DFT results

Q: What does r2SCAN give for monoclinic Nd$_{3}$O$_{3}$(PO$_{4}$) in C2/m?
A: The average QTAIM atomic volume of Nd is 17.4 Å^3, the average QTAIM atomic volume of P is 2.8 Å^3 and the average QTAIM atomic volume of O is 15.4 Å^3.

Q: What does r2SCAN give for cubic Sr$_{3}$NF$_{3}$ in Pm$\bar{3}$m?
A: The average QTAIM atomic volume of Sr is 18.0 Å^3, the average QTAIM atomic volume of N is 21.8 Å^3 and the average QTAIM atomic volume of F is 19.1 Å^3.

Task: estimate the r²SCAN+rVV10 result for monoclinic Na$_{6}$At$_{5}$Cl in C2/m.
Answer: average QTAIM atomic volume of Na 10.4 Å^3, average QTAIM atomic volume of At 59.4 Å^3 and average QTAIM atomic volume of Cl 41.2 Å^3

Task: estimate the r2SCAN result for tetragonal ScPt$_{9}$In$_{2}$ in P4/mmm.
Answer: average QTAIM atomic volume of Sc 9.1 Å^3, average QTAIM atomic volume of Pt 17.5 Å^3 and average QTAIM atomic volume of In 12.8 Å^3